Calculated properties

When Ta3ZrSi2 (Fmm2) is calculated with DFT-r2SCAN (remark: doubtful), the directionally averaged bare plasma frequency is 3.898 eV.